| Formula | Symmetry | Theory | Remark | Result |
|---|---|---|---|---|
| orthorhombic Ba8Au3In2 | Cmmm | DFT (r2SCAN) | - | mean Bader charge (Ba) 1.07 e; mean Bader charge (Au) -1.55 e; mean Bader charge (In) -1.97 e |
| tetragonal ThAu2Al2 | P4/nmm | DFT (r2SCAN) | metallic, and in good metals electrons carry most of the heat | electronic thermal conductivity by Wiedemann Franz at 300 K 38 W/(m K); bulk over shear modulus 2.29; longitudinal sound speed 4.21 km/s; transverse sound speed 2.21 km/s; mean sound speed 2.47 km/s; Debye temperature 271 K; minimum lattice thermal conductivity 0.65 W/(m K) |